Compound & Space group & Theory & Long-wavelength refractive index & High-frequency dielectric constant ε∞ & Refractive index at 589 nm & Δn (long-wavelength limit) & 589 nm birefringence & Abbe coefficient \\
\hline
monoclinic Sr₂(PO₄)I & P2₁/c & r2SCAN shifted to the HSE06 gap & 1.75 & 3.07 & 1.78 & 0.024 & 0.028 & 38 \\
tetragonal Tl₂TeBr₆ & P4/mnc & r2SCAN+rVV10 shifted to the HSE06 gap & 2.44 & 5.94 & 2.68 & 0.010 & 0.011 & 6.1 \\
monoclinic C₈H₁₃NO₆ & P2₁ & r2SCAN+rVV10 shifted to the HSE06 gap & 1.63 & 2.65 & 1.64 & 0.060 & 0.067 & 55 \\
monoclinic KPuO₃Cl & P2₁/m & r2SCAN shifted to the HSE06 gap & 1.91 & 3.67 & 2.03 & 0.121 & 0.178 & 7.1 \\